DFT results

With r2SCAN+rVV10, we obtain for La₃PN (P2₁/m) a ⟨V_Bader⟩(La) of 32.5 Å^3, a ⟨V_Bader⟩(P) of 33.7 Å^3 and a ⟨V_Bader⟩(N) of 19.7 Å^3.

With r2SCAN+rVV10, we obtain for GaCmI (P-3m1) a cell volume per atom of 29.7 A^3/atom.

Calculations on HgAsP (R3m) with r2SCAN+rVV10 yield an E_f of 0.06 eV atom⁻¹.

With DFT-r2SCAN, we obtain for rocksalt lutetium monoselenide (Fm-3m) an E_f of -1.70 eV atom⁻¹.

Calculations on negative charge carriers (e⁻) in PdGeS (Pca2₁) with HSE06+SOC yield a Seebeck coefficient S at T = 900 K and doping concentration 1e+18 cm⁻³ of -173 uV/K, a Seebeck coefficient S at T = 900 K and doping concentration 1e+19 cm⁻³ of -289 uV/K, a Seebeck coefficient S at T = 900 K and doping concentration 1e+20 cm⁻³ of -191 uV/K and a Seebeck coefficient S at T = 900 K and doping concentration 1e+21 cm⁻³ of -91 uV/K.

With HSEsol, we obtain for Ta₂TiSiC₄ (P3m1) (ordered P3m1 structure with 20% unlike-atom pairs) (remark: doubtful: it includes the strain energy of another functional's geometry) an energy relative to the P3m1 ordering with 40% unlike pairs of -13.88 meV atom⁻¹.

Calculations on Sr₈IrIn₂ (C2/m) with DFT-r2SCAN yield an elastic tensor component C44 of 12.4 GPa, an elastic tensor component C55 of 10.7 GPa, an elastic tensor component C66 of 14.9 GPa, an elastic tensor component C15 of -5.1 GPa, an elastic tensor component C25 of 2.7 GPa and an elastic tensor component C35 of -2.5 GPa.

With DFT-r2SCAN, we obtain for ScZrRhZn (P4mm) an incompressibility of 120 GPa.

With DFT-r2SCAN, we obtain for ZrTi₂Ru (Immm) a Zr 4d partial density of states at the Fermi level per eV per Zr atom of 0.70, a Ti 3d partial density of states at the Fermi level per eV per Ti atom of 1.27 and a Ru 4d partial density of states at the Fermi level per eV per Ru atom of 0.20.

With r2SCAN+D3(BJ), we obtain for TiSe3 (Cmcm) (at 1 GPa) a cell volume per atom of 21.3 A^3/atom.

With DFT-PBEsol, we obtain for Ni₃Ga (I4/mmm) a lowest zone-centre optic mode frequency (negative when imaginary) of 197.9 cm-1, a phonon-limited in-plane resistivity ρab at 300 K of 12.28 micro-ohm cm, a ρc (phonon-limited, 300 K) of 7.244 micro-ohm cm, a λep of 0.161 and an electronic mean free path ℓ at 300 K of 10.05 nm.

Calculations on Cu₂MgSiSe₄ (Pmn2₁) with DFT-r2SCAN yield a computed electronic band gap of 1.34 eV.